First-principles data

enstatite (MgSiO₃) was studied in r2SCAN meta-GGA, where its self-trapped hole level depth equals 2.54 eV and its self-trapping energy E_ST of a hole equals 1.081 eV.